Cu2O(NO3)F [Fdd2] was studied in r2SCAN+rVV10, where its calculated VBM–CBM gap equals 1.24 eV. Within HSE06 + SOC, holes in Cd4BeSe5 [I-4] is found to have a highest power factor normalised by the relaxation time at room temperature of 7.0 ×10¹⁰ W/(m K² s), a highest power factor normalised by the relaxation time at 600 K of 21 ×10¹⁰ W/(m K² s) and a highest power factor normalised by the relaxation time at 900 K of 37 ×10¹⁰ W/(m K² s). Cd2ZnSe2Te [P3m1] was studied in DFT-PBEsol, where its S-wave velocity of the polycrystalline material equals 1.785 km s⁻¹ and its Debye temperature Θ_D from the average sound velocity equals 196.3 K. the La-Au-Zn compound La2AuZn [Fm-3m] was studied in DFT (r2SCAN), where its V/N equals 26.8 Å3/atom. Ti6Rh7Al16 [Fm-3m] was studied in DFT (r2SCAN), where its V/N equals 15.1 Å3/atom. Within DFT (r2SCAN), the scandium tin oxide Sc6Sn2O [P-3m1] is found to have an O 2p orbital occupancy per atom of 5.0 and a barycentre of the filled part of the O 2p band referenced to the Fermi energy of -6.77 eV. Within DFT (r2SCAN), BaVOF5 [Pbcm] is found to have a mean Ba Bader volume of 24.1 Å^3, a mean V Bader volume of 6.1 Å^3, a mean O Bader volume of 17.3 Å^3 and a mean F Bader volume of 14.4 Å^3. Within DFT (r2SCAN), the Sr-Pd-Bi compound Sr2Pd3Bi [R-3m] is found to have a ħω_p (intraband, unscreened) of 4.29 eV, a minimum Drude plasma frequency over polarization directions of 3.59 eV, an energy of the lowest plasmon mode of 10.17 eV, a −ε_1/ε_2 at 633 nm of 0.43, a solar absorptance at zero transmittance of 39 % and a luminous transmittance T_lum for a 10 nm thin film of 37 %.